crystal, symmetry, method, C13 [GPa], C33 [GPa], C44 [GPa], Poisson's ratio (Voigt–Reuss–Hill average), polycrystalline longitudinal elastic wave velocity v_l [km s⁻¹], transverse elastic wave velocity in the polycrystal [km s⁻¹]
trigonal RbIrTe2, P-3m1, PBEsol, 27.67, 64.57, 23.31, 0.264, 3.386, 1.918
rhombohedral BiInF6, R-3, r2SCAN, 14.28, 47.38, 28.42, 0.059, 2.305, 1.578